| crystal | space group | system | experiment | method | remark | result |
|---|---|---|---|---|---|---|
| Ir5Mn | #10 | - | - | DFT-PBEsol | - | resistivity at 300 K with current parallel to a 12 μΩ·cm; 300 K resistivity in the b direction 10 μΩ·cm; electrical resistivity along the c axis at 300 K 21 μΩ·cm |
| LaAs2P | #6 | electrons in the conduction band | - | r2SCAN+SOC | The undoped crystal's own electrons and holes change the coefficient by 10 μV/K or more up to 10¹⁹ per cm³ at 300 K, up to 10²⁰ at 600 K and up to 10²⁰ at 900 K, and the second set's often at heavier doping and lower temperature too. Those values hang on the overlap, and on giving electrons and holes the same relaxation time. r2SCAN can close a real gap. HSE06 gives these bands no gap | maximum power factor divided by relaxation time at 300 K 4.9 ×10¹⁰ W/(m K² s); maximum power factor divided by relaxation time at 600 K 14 ×10¹⁰ W/(m K² s); maximum power factor divided by relaxation time at 900 K 30 ×10¹⁰ W/(m K² s) |
| La6Ni4RuAl3Sn | P-6m2 | - | - | DFT (r2SCAN) | - | electronic density of states at the Fermi level N(EF) 0.87 per eV per atom |
| RhTa2Se6 | #12 | - | - | r2SCAN+rVV10 | - | electronic density of states at the Fermi level N(EF) 0.30 per eV per atom |
| Sc2YN3 | #71 | - | - | r2SCAN shifted to the HSE06 gap | - | zero-frequency electronic refractive index 2.95; electronic contribution to the dielectric constant 8.68; n(589 nm) 3.33; Δn(λ → ∞) 0.044; optical anisotropy Δn (589 nm) 0.194; direct optical absorption onset E_onset at 1 μm⁻¹ 1.59 eV |
| Gd3Ga5O12 | Ia-3d | - | C44 90.42 GPa (garnet, single crystal) | DFT-PBEsol | - | elastic stiffness constant C33 269 GPa; elastic stiffness constant C44 83.1 GPa; elastic stiffness constant C66 83.1 GPa |
| Ti2AgAl3 | P3m1 | - | - | DFT-PBEsol | - | average volume per atom 16.4 Å3/atom |
| cubic FeBaO3 | - | - | - | TM | - | density of states within about 0.2 eV of the Fermi energy 0.231 states/eV per atom; spin polarization near the Fermi level -18.02 %; max. atomic spin moment ms 2.936 μ_B |
| Si2BAs | #122 | 300 K | - | DFT (r2SCAN) | - | phonon thermal conductivity (κph) 89 W/m-K; lattice thermal conductivity κ_pure of isotopically pure material 91 W/m-K; phonon thermal conductivity for a grain size of 100 nm 22 W/m-K; thermal diffusivity of the lattice 47 mm²/s; constant-volume volumetric heat capacity ρc_v 1.90 MJ/(m³ K); heat-capacity-weighted phonon–phonon linewidth in per cent of frequency 0.19 |
| SiSbSe3 | #148 | - | - | optB88-vdW | - | calculated minimum direct band gap 0.381 eV |
| ZnAg2F5 | #63 | - | - | hybrid DFT (HSE06) | - | magnitude of the largest Ag magnetic moment within atomic spheres 0.33 μ_B |
| WPtBaO6 | #149 | - | - | DFT (r2SCAN) | - | Ba 5p orbital occupancy per atom 5.9; DOS-weighted average of E − E_VBM over occupied Ba 5p states -11.11 eV; Pt 5d orbital occupancy per atom 7.6; DOS-weighted average of E − E_VBM over occupied Pt 5d states -3.60 eV; W 5d orbital occupancy per atom 3.1; DOS-weighted average of E − E_VBM over occupied W 5d states -5.10 eV |
| InMg4 | #87 | - | - | DFT (r2SCAN) | - | product of resistivity and electron mean free path along the least favourable axis 11.0 ×10⁻¹⁶ Ω m² |
| Zn(H2PO2)2 | Pmma | - | - | r2SCAN+rVV10 | - | bulk elastic modulus 33 GPa |
| Ba2CaSnS4 | P2/m | - | - | r2SCAN+rVV10 | - | C11 89.1 GPa; C12 29.8 GPa; C13 40.6 GPa; C22 86.3 GPa; C23 40.2 GPa; C33 81.2 GPa |
| Ti6Na2O13 | #12 | 300 K | - | DFT (r2SCAN) | - | frequency below which phonons contribute 50% of κL 169 cm^-1; frequency below which phonons contribute 90% of κL 462 cm^-1 |
| Al3ScN4 | #8 | Al-site Cu (Cu_Al) | - | the study of a defect (r2SCAN, along one configuration coordinate) | - | full width at half-maximum (FWHM) of the defect-related PL band at 300 K 0.46 eV; defect electron-phonon coupling strength (Huang-Rhys S) 5.6 |
| Ir2AlO6 | #150 | - | - | DFT (r2SCAN) | - | net magnetic moment μ 0.00 μB/atom |
| FeWTi2 | #123 | - | - | DFT (r2SCAN) | - | maximum spin moment within an atomic sphere 2.07 μ_B |
| Si0.091B0.909:H glass (34 at.% H, 1.976 g/cc) | - | - | - | r2SCAN+rVV10 | a learned potential made the glass; this method failed its lab check; its conductivities tend to be low | AF thermal conductivity at 100 K 0.324 W/m-K; AF thermal conductivity at 150 K 0.470 W/m-K; AF thermal conductivity at 200 K 0.589 W/m-K; AF thermal conductivity at 250 K 0.688 W/m-K; AF thermal conductivity at 400 K 0.886 W/m-K; AF thermal conductivity at 500 K 0.960 W/m-K |
| Bi5AuBa2 | #107 | - | - | r2SCAN+rVV10 | - | ε″ (interband, 3 eV) 8.1; ε″ (interband, 5 eV) 5.6 |
| P | #229 | - | - | HSE12s | - | density of states within about 0.2 eV of the Fermi energy 0.398 states/eV per atom; ⟨vF⟩ 18.66 10⁵ m/s |
| Tl2PbPuCl8 | P2/m | - | - | r2SCAN+rVV10 | - | net magnetic moment μ 0.33 μB/atom |
| InGa2AsSb2 | #44 | - | - | N12 | - | bulk elastic modulus 51 GPa |